Task: estimate the r2SCAN + spin-orbit coupling result for electron carriers in tetragonal Cu2 Ga1 In1 S4 in I4̄2m (remark: The undoped crystal's own electrons and holes change the coefficient by 10 μV/K or more up to 10¹⁸ per cm³ at 900 K, and the second set's often at heavier doping and lower temperature too. Those values hang on the gap, and on giving electrons and holes the same relaxation time. r2SCAN usually makes a gap too narrow. HSE06 gives these bands a gap of 1.42 eV).
Answer: S (900 K, doping 1e+18 cm⁻³) -260 μV K⁻¹, S (900 K, doping 1e+19 cm⁻³) -215 μV K⁻¹ and S (900 K, doping 1e+20 cm⁻³) -99 μV K⁻¹

Task: estimate the DFT-r2SCAN result for the (101̄0) facet of hexagonal Al3 Th1 in P6₃/mmc.
Answer: vacuum work function 3.08 eV

Q: What does DFT-r2SCAN give for cubic Ag1 Ca1 Ga1 Mg1 in F4̄3m?
A: The silver 4d occupation number per atom is 9.9, the occupied Ag 4d band center relative to the Fermi level is -4.95 eV, the gallium 4s occupation number per atom is 1.6, the occupied Ga 4s band center relative to the Fermi level is -5.89 eV, the gallium 4p occupation number per atom is 3.3 and the occupied Ga 4p band center relative to the Fermi level is -1.71 eV.

Q: What does DFT-r2SCAN give for orthorhombic H5 La1 Ru1 in Immm?
A: The convex hull distance ΔE_hull is 44 meV/atom, the atomization energy per atom is 3.59 eV atom⁻¹ and the crystallographic density D_x is 6.05 g/cm³.

Q: What does DFT-r2SCAN give for MoPt2 in Immm?
A: The average Bader volume per Mo atom is 12.6 Å³ and the average Bader volume per Pt atom is 16.4 Å³.

Q: What does PET-OMat-S (machine-learned potential) give for Hf4Te3Se in C2?
A: The B_0 is 114 GPa.

Q: What does DFT-r2SCAN give for HfZr2VN4 in C2?
A: The magnetization M is 0.26 μB/atom.

Task: estimate the DFT-PBEsol result for CaYSe2 in P4/mmm.
Answer: mean density of states in a window of roughly ±0.4 eV centred on E_F 0.291 states/eV per atom